According to r2SCAN+rVV10 with HSE06 band edges, a P atom occupying a Se lattice site in InSiSe3 [P-31m] (in the growth that favours it most) has a formation energy with Fermi level in mid gap of 1.25 eV.

At the r2SCAN with HSE06 band edges level, a Bi monovacancy in cubic antiperovskite BiCa3N (in the growth that favours it most) (remark: further charges may be stable) shows a formation energy with Fermi level in mid gap of 0.42 eV.

At the r2SCAN with HSE06 band edges level, an interstitial H atom in ZrLu2O5 [Cmcm] (in the growth that favours it most) (remark: further charges may be stable) shows a formation energy with Fermi level in mid gap of 0.75 eV.

At the r2SCAN with HSE06 band edges level, an O monovacancy in Hg2AsO4F [C2/c] (site 8f at 0.14 0.3 0.36, in equilibrium with the phases into which the crystal would decompose) (remark: further charges may be stable) shows a formation energy with Fermi level in mid gap of 0.72 eV.

According to r2SCAN+rVV10 with HSE06 band edges, P on Se's site in Ga2SbSe4 [P4/nnc] (in the growth that favours it most) has a formation energy with Fermi level in mid gap of 0.46 eV.

According to r2SCAN with HSE06 band edges, a Dy atom occupying an Al lattice site in kyanite-type Al2GeO5 (site 2i at 0.45 0.71 0.7, in the growth that favours it most) (remark: further charges may be stable) has a formation energy with Fermi level in mid gap of 2.38 eV.

At the r2SCAN with HSE06 band edges level, a S monovacancy in Pt2KS3 [R-3m] (in the growth that favours it most) shows a formation energy with Fermi level in mid gap of 1.87 eV.

At the r2SCAN+rVV10 with HSE06 band edges level, a Pb monovacancy in C16H6O8Pb2 [C2/m] (in equilibrium with the phases into which the crystal would decompose) (remark: further charges may be stable) shows a formation energy with Fermi level in mid gap of 3.18 eV.

At the r2SCAN+rVV10 with HSE06 band edges level, an Y atom occupying a Cd lattice site in InCdAgS3 [Cm] (in the growth that favours it most) shows a formation energy with Fermi level in mid gap of 1.24 eV.

At the r2SCAN with HSE06 band edges level, a substitutional As dopant in diamond-cubic Ge [Fd-3m] (in the growth that favours it most) (remark: further charges may be stable) shows a formation energy with Fermi level in mid gap of 0.60 eV.

At the r2SCAN with HSE06 band edges level, Ge on Mg's site in Mg2GeS4 [Pnma] (site 4a at 0 0 0, in the growth that favours it most) (remark: further charges may be stable) shows a formation energy with Fermi level in mid gap of 0.61 eV.

According to r2SCAN+rVV10 with HSE06 band edges, La on Sr's site in Sr4BiI5 [C2/m] (site 4i at 0.5 0 0.76, in the growth that favours it most) (remark: further charges may be stable) has a formation energy with Fermi level in mid gap of 0.33 eV.

According to r2SCAN with HSE06 band edges, interstitial H in KY3F10 [Fm-3m] (in the growth that favours it most) has a formation energy with Fermi level in mid gap of 0.73 eV.

According to r2SCAN with HSE06 band edges, a C atom occupying an O lattice site in cristobalite-type BAsO4 (in the growth that favours it most) (remark: further charges may be stable) has a formation energy with Fermi level in mid gap of 6.29 eV.

At the r2SCAN with HSE06 band edges level, an interstitial H atom in RuSbS [P21/c] (in the growth that favours it most) shows a formation energy with Fermi level in mid gap of 1.51 eV.

According to r2SCAN with HSE06 band edges, a N-on-Ga antisite defect in zinc blende GaN [F-43m] (in the growth that favours it most) has a formation energy with Fermi level in mid gap of 8.94 eV.